formula & space group & functional & remark & result \\
\hline
GdGa₂ & P6/mmm, No. 191 & PET-OMat-S (machine-learned potential) & - & conventional cell volume 64.89 Å³; number of atoms in the cell 3 \\
Na₂RuNbO₆ & Imma, No. 74 & r2SCAN & - & conventional cell volume (40 atoms) 539.2 Å³; volume per atom 13.48 Å³ \\
BaInP & P3m1, No. 156 & N12 & - & conventional cell volume (Z = 1) 91.05 Å³ \\
K₂MgSn & P6₃/mmc, No. 194 & PBE & - & conventional cell volume (8 atoms) 302.8 Å³; volume per atom 37.85 Å³ \\
Ta₂Nb₈Rh & C2/m, No. 12 & r2SCAN & - & conventional cell volume 385.9 Å³; number of atoms in the cell 22 \\
YCuSnTeSe2 & Cmcm & r²SCAN+rVV10 & - & conventional cell volume (Z = 4) 609.4 Å³ \\
NiFe₂TcO₆ & Pc, No. 7 & r²SCAN+U & - & conventional cell volume (20 atoms) 207.8 Å³ \\
SnGeAs₄Te₈ & C2/m, No. 12 & r²SCAN+rVV10 & - & conventional cell volume 798.2 Å³; number of formula units Z 2; volume per atom 28.51 Å³ \\
KHI₂ & R3̄m, No. 166 & HISS & - & conventional cell volume (hexagonal axes, Z = 3) 558.6 Å³ \\
La₂Mn₂O₃Se₂ & I4/mmm, No. 139 & r2SCAN & - & conventional cell volume 323.5 Å³; number of formula units Z 2 \\
Pu₂Hg₃Bi₃ & Pmmm, No. 47 & r2SCAN & - & conventional cell volume (Z = 1) 218.7 Å³ \\
Sc₃Ru₂Al & P4/mmm, No. 123 & SG4 & - & conventional cell volume (Z = 1) 102.3 Å³; volume per atom 17.05 Å³ \\
VTaRh₆ & P4/mmm, No. 123 & HSE06 & - & conventional cell volume (8 atoms) 110.0 Å³ \\
YInSnMoS₈ & I4̄m2, No. 119 & PET-MAD-S 1.6 (machine-learned potential) & - & conventional cell volume 607.4 Å³; number of formula units Z 2; volume per atom 25.31 Å³ \\
CuBiOCl₂ & Cmcm, No. 63 & MACE-MPA-0+D3(BJ) (machine-learned potential) & - & conventional cell volume (20 atoms) 367.6 Å³; volume per atom 18.38 Å³ \\
RbCoMn₂O₆ & P3̄1m, No. 162 & r²SCAN+U & - & conventional cell volume 140.8 Å³; number of atoms in the cell 10; volume per atom 14.08 Å³ \\
Mg2Zn3Al2 & C2/m & r2SCAN & - & conventional cell volume 234.4 Å³; number of formula units Z 2 \\
Sc₂Si₂O₇ & P2₁/c, No. 14 & r2SCAN & - & conventional cell volume 250.6 Å³; number of atoms in the cell 22; volume per atom 11.39 Å³ \\
NiTeO₃·H₂O & Cmc2₁, No. 36 & r²SCAN+U & - & conventional cell volume (32 atoms) 420.8 Å³ \\
MnS & P6₃/mmc, No. 194 & LDA & not the ground state & conventional cell volume 48.44 Å³; number of formula units Z 2 \\
AgAlSe₂ & R3̄m, No. 166 & optB88-vdW & - & conventional cell volume (hexagonal axes) 283.5 Å³; number of formula units Z 3; volume per atom 23.63 Å³ \\
SmPtGeBr₇ & P2₁/m, No. 11 & r²SCAN+rVV10 & - & conventional cell volume (Z = 2) 625.2 Å³; volume per atom 31.26 Å³ \\
HgSe & P42/mnm & PBEsol & - & conventional cell volume 244.0 Å³; number of atoms in the cell 8; volume per atom 30.49 Å³ \\
Li₄C₂PN₃ & Amm2, No. 38 & PBEsol & - & conventional cell volume 287.3 Å³; number of formula units Z 2 \\